crystal  symmetry  functional  cell volume V [Å³]  number of atoms in the cell  volume per atom [Å³]
monoclinic Co2Pt4Ni3  C2/m  DFT-r2SCAN  234.9  18  13.05